With r2SCAN, we obtain for Sc₇Pd₂Te₂ (No. 44) a unit cell volume of 495.4 Å³ and a number of atoms in the cell of 22.

Calculations on RhPd₂Sn (No. 123) with PBEsol yield a unit cell volume of 61.64 Å³ and a number of atoms in the cell of 4.

Calculations on CaIr₂In₂ (No. 11) with MACE-MPA-0 (machine-learned potential) yield a unit cell volume of 226.4 Å³ and a number of atoms in the cell of 10.

Calculations on NaSO₄ (No. 2) with r2SCAN yield a unit cell volume of 151.0 Å³ and a number of atoms in the cell of 12.

Calculations on MgZn₄Te₅ (No. 82) with r2SCAN yield a unit cell volume (20 atoms) of 591.6 Å³.

Calculations on Pb₃ZrTi₂O₉ (No. 25) with SevenNet-l3i5 (machine-learned potential) (remark: doubtful: it relaxed to a cell whose proportions differ from the given one's by over 8%) yield a unit cell volume (15 atoms) of 217.3 Å³.

Calculations on CaAuAlSi₂ (No. 119) with PBEsol yield a unit cell volume (Z = 2) of 183.8 Å³.

With PBE, we obtain for CsMoF4 (Pmna) a unit cell volume of 233.9 Å³, a number of atoms in the cell of 12 and a volume per atom of 19.49 Å³.